{"compound": "Cu2MoSe4", "space_group": "P-42m", "system": "T = 600 K", "method": "r2SCAN+rVV10", "phonon frequency at which cumulative κ_lat reaches 50% of the total [cm-1]": 41, "phonon frequency at which cumulative κ_lat reaches 90% of the total [cm-1]": 90}
{"compound": "Cs2CaH2F2", "space_group": "I4/mmm", "method": "DFT-PBEsol", "electron effective mass [m₀]": 0.58}
{"compound": "C6H16Al2Cl4N2", "space_group": "P-1", "system": "at 0.5 GPa", "method": "HSE06+D3(BJ)", "computed min. direct gap [eV]": 7.272, "mh* (harmonic average over directions) [m₀]": 2.583}
{"compound": "amorphous WO3", "system": "substitutional titanium impurity at the tungsten site, site average", "method": "DFT-HSE06", "remark": "this method failed its lab check; a learned potential made the glass; the carrier often lies away from the defect", "charge-state transition level (2−/3−) referenced to the VBM [eV]": 3.55, "charge-state transition level (2−/3−) under the CBM [eV]": 0.22}
{"compound": "LaBi3Se6", "space_group": "P21/m", "system": "selenium self-interstitial", "method": "r2SCAN+rVV10 with HSE06 band edges", "remark": "further charges may be stable", "zero-phonon line for electron capture in charge state -1 [eV]": 0.82, "Franck–Condon relaxation energy on electron trapping by the -1 charge state [eV]": 0.40, "avg. phonon energy (e⁻ capture at q = -1) [meV]": 13, "lower-bound Huang-Rhys factor for capture of an electron by the defect with charge -1": 30.9, "classical energy barrier to non-radiative electron capture by the defect in charge state -1 [eV]": 0.11, "emission maximum assuming radiative electron capture by a center of charge -1 [eV]": 0.42}
{"compound": "Ba2CaB18", "space_group": "P4/mmm", "method": "DFT-r2SCAN", "C11 [GPa]": 414, "C12 [GPa]": 20.5, "C13 [GPa]": 21.1, "C33 [GPa]": 411, "C44 [GPa]": 81.3, "C66 [GPa]": 94.6}
{"compound": "NbMoMn4AlSn", "space_group": "P4/mmm", "system": "double counting: fixed, bands: r2scan, kelvin: 600", "method": "r2SCAN+DMFT at 600 K with a fixed double counting", "magnetic-ion character at the poorer band edge in DMFT, set to 0 if gapless or if a wide band determines the gap [%]": 0.00}
{"compound": "hexagonal La2O3", "space_group": "P-3m1", "system": "vacancy of La next to a vacancy of O", "method": "DFT-HSE06", "metastable charge-state transition level (3−/4−) referenced to the VBM [eV]": 5.27, "metastable charge-state transition level (3−/4−) under the CBM [eV]": 0.04}
{"compound": "magnesium selenide (100)/silica(101) (P43212)", "method": "r2SCAN+rVV10", "shortest interatomic distance across the interface [Å]": 1.85}
{"compound": "La4SiSb2", "space_group": "I-42d", "method": "r2SCAN+rVV10", "occupation n_5s per Sb atom": 1.5, "DOS-weighted average of E − EF over occupied Sb 5s states [eV]": -9.25, "occupation n_5p per Sb atom": 3.6, "DOS-weighted average of E − EF over occupied Sb 5p states [eV]": -2.52}
{"compound": "HfRu(110)/rhombohedral molybdenum disulfide (0001)", "method": "r2SCAN+rVV10", "shortest interatomic distance across the interface [Å]": 2.30, "interface dipole (ID) [eV]": -0.489}
{"compound": "Mg3Pd", "space_group": "P63cm", "method": "DFT-r2SCAN", "shear modulus of elasticity [GPa]": 20.7, "elastic modulus (E) [GPa]": 56.0, "Poisson ratio": 0.35, "ρ_calc [g cm⁻³]": 3.88, "bulk modulus B [GPa]": 63.6, "universal anisotropy factor AU": 0.24}
{"compound": "InAl4P4As", "space_group": "R3m", "system": "-1% axial strain in the [1-100] direction", "method": "DFT-r2SCAN", "average Poisson strain [%]": 0.255}
{"compound": "RbOH·H2O", "space_group": "Cmc21", "method": "DFT-r2SCAN", "remark": "signs depend on the cell's orientation", "d15 [pC/N]": -6.6, "d24 [pC/N]": -4.7, "d31 [pC/N]": 4.6, "d32 [pC/N]": -0.3, "d33 [pC/N]": -4.5}
{"compound": "Ga2Al3P2Sb3", "space_group": "R3m", "method": "PET-MAD-S 1.6 (machine-learned potential)", "remark": "without LO-TO splitting", "highest Γ-point phonon frequency [cm-1]": 386}
{"compound": "BaLa2Mn3O9", "space_group": "P-3c1", "method": "DFT-HSE06", "computed energy band gap [eV]": 0.00}